Calculated properties

crystal & space group & functional & result \\
\hline
copper(II) hydroxyfluoride (Cu(OH)F) & P2$_1$/c, No. 14 & r2SCAN+rVV10 & spin polarisation of a current along its best direction 0.0 %; largest altermagnetic splitting 0.00 eV; mean altermagnetic splitting 0.000 eV; lead of the best altermagnetic order over the best other -0.6 meV per magnetic atom \\
Ag1 Mg1 O6 Pt2 & Cmmm, No. 65 & r2SCAN & spin polarisation of a current along its best direction 0.0 %; largest altermagnetic splitting 0.00 eV; mean altermagnetic splitting 0.000 eV \\
Bi2 Fe1 Mn1 O6 & Pc, No. 7 & r2SCAN+U & spin polarisation of a current along its best direction 0.0 %; largest altermagnetic splitting 0.00 eV; mean altermagnetic splitting 0.000 eV; lead of the best altermagnetic order over the best other -32.0 meV per magnetic atom \\
Ca2 Lu1 O6 Ru1 & P4$_2$/n, No. 86 & r2SCAN & spin polarisation of a current along its best direction 0.0 %; largest altermagnetic splitting 0.00 eV; mean altermagnetic splitting 0.000 eV; lead of the best altermagnetic order over the best other -0.5 meV per magnetic atom \\
NiAs-type iron monosulfide & - & r2SCAN & spin polarisation of a current along its best direction 0.0 %; largest altermagnetic splitting 0.21 eV; mean altermagnetic splitting 0.054 eV; lead of the best altermagnetic order over the best other 23.3 meV per magnetic atom \\
dimolybdenum pentoxide (Mo$_2$O$_5$) & C2/c, No. 15 & r2SCAN+U & spin polarisation of a current along its best direction 0.0 %; largest altermagnetic splitting 0.00 eV; mean altermagnetic splitting 0.000 eV; lead of the best altermagnetic order over the best other -99.2 meV per magnetic atom \\
Ni1 O8 Tc2 & C2/c, No. 15 & r2SCAN & spin polarisation of a current along its best direction 0.0 %; largest altermagnetic splitting 0.00 eV; mean altermagnetic splitting 0.000 eV; lead of the best altermagnetic order over the best other -0.4 meV per magnetic atom \\
Ba2 Mn2 O1 Sb2 & P6$_3$/mmc, No. 194 & r2SCAN+rVV10 & spin polarisation of a current along its best direction 0.0 %; largest altermagnetic splitting 0.00 eV; mean altermagnetic splitting 0.000 eV; lead of the best altermagnetic order over the best other -40.7 meV per magnetic atom \\
Co1 O4 Ru1 & I4$_1$md, No. 109 & r2SCAN & spin polarisation of a current along its best direction 0.0 %; largest altermagnetic splitting 0.00 eV; mean altermagnetic splitting 0.000 eV; lead of the best altermagnetic order over the best other -9.4 meV per magnetic atom \\
Cl6 Cr1 Mn2 & Pnnm, No. 58 & r2SCAN+U & spin polarisation of a current along its best direction 0.0 %; largest altermagnetic splitting 0.00 eV; mean altermagnetic splitting 0.000 eV \\
Cs1 H1 Mn1 O10 P3 & C2, No. 5 & r2SCAN+U & spin polarisation of a current along its best direction 0.0 %; largest altermagnetic splitting 0.00 eV; mean altermagnetic splitting 0.000 eV \\
Cu2 Fe1 I4 & I-42m, No. 121 & r2SCAN+rVV10 & spin polarisation of a current along its best direction 0.0 %; largest altermagnetic splitting 0.00 eV; mean altermagnetic splitting 0.000 eV \\